| Crystal | Symmetry | Functional | Result |
|---|---|---|---|
| DyZrSb | No. 139 | r2SCAN | volume of the conventional unit cell 302.8 Å³; number of atoms in the cell 12 |
| rutile GeO2 | No. 136 | PET-OMat-S (machine-learned potential) | volume of the conventional unit cell 58.55 Å³; number of formula units Z 2 |
| Al(N3)3 | I-4 | r2SCAN | volume of the conventional unit cell (Z = 4) 856.8 Å³ |
| CaN2Cl2 | No. 12 | r²SCAN+D3(BJ) | volume of the conventional unit cell (10 atoms) 256.2 Å³ |
| Sr3V2TlO8 | Aem2 | PBE+U | volume of the conventional unit cell (56 atoms) 783.4 Å³; volume per atom 13.99 Å³ |
| Cr3Mn3Ag4O12 | No. 22 | PBE+U | volume of the conventional unit cell (Z = 4) 1062 Å³; volume per atom 12.07 Å³ |
| Pb4Sn2Te3Se3 | No. 12 | HSE06 | volume of the conventional unit cell 746.5 Å³; number of atoms in the cell 24; volume per atom 31.11 Å³ |
| Fe6Ge2P | No. 189 | PBE | volume of the conventional unit cell (Z = 1) 108.5 Å³ |
| Ti3NbRu2 | No. 123 | r2SCAN | volume of the conventional unit cell (Z = 1) 92.49 Å³; volume per atom 15.41 Å³ |
| VRuRh | No. 194 | r2SCAN | volume of the conventional unit cell 80.76 Å³; number of atoms in the cell 6 |
| HfGeS4 | No. 88 | SevenNet-l3i5 (machine-learned potential) | volume of the conventional unit cell 473.7 Å³; number of atoms in the cell 24 |
| SrZrTeO6 | No. 149 | r2SCAN | volume of the conventional unit cell 133.9 Å³; number of atoms in the cell 9 |